[r2SCAN meta-GGA] Al5 Rh2 (P63/mmc), neutral vacant aluminum site (Va_Al), site 2a at 0 0 0, Al-rich: formation energy of the unrelaxed defect = 2.61 eV, total magnetic moment change ΔM = 0.0 μB
[GGA-PBEsol] AlYSn2 (I4/mmm): lowest zone-center optical phonon frequency (negative if imaginary) = 86.93 cm⁻¹, phonon resistivity ρ_ph perpendicular to c at T = 300 K = 13.66 μΩ-cm, phonon resistivity ρ_ph parallel to c at T = 300 K = 19.84 μΩ-cm, λ_e-ph = 0.432, 300 K electron mean free path = 9.864 nm
[GGA-PBEsol] Co2 P1 (Fm-3m): K_0 = 248 GPa
[r2SCAN meta-GGA] Al3 Ba1 Fe1 (Pm-3m): stiffness coefficient c11 = 171 GPa, stiffness coefficient c12 = -0.4 GPa, stiffness coefficient c44 = 40.1 GPa
[r2SCAN meta-GGA] Ca1 In3 (P63/mmc): ρ_calc = 6.16 g/cm³
[r2SCAN meta-GGA] Ga4 Pd3 Y2 (Cmce): plasma energy = 3.17 eV, Fermi-surface rms average of v_F = 3.81 ×10⁵ m/s, ρ·λ = 20.5 ×10⁻¹⁶ Ω m², smallest intraband plasma frequency = 2.76 eV, maximum plasma frequency = 3.55 eV, ρλ product along the best axis = 16.4 ×10⁻¹⁶ Ω m²
[r2SCAN meta-GGA] ordered Ca2In0.5Ga0.5 (C2/c): E_f = -0.4 eV atom⁻¹
[r2SCAN meta-GGA] In3Ga4As7 (R3m): lowest zone-center optical phonon frequency (negative if imaginary) = 29.83 cm⁻¹, mean phonon thermal conductivity κ_ph at a temperature of 300 K = 16.07 W m-1 K-1, κ_lat ⊥ c at 300 K = 17.95 W m-1 K-1, κ_L,c(300 K) = 12.31 W m-1 K-1, direction-averaged lattice contribution to the thermal conductivity at 300 K with every element isotopically pure = 16.21 W m-1 K-1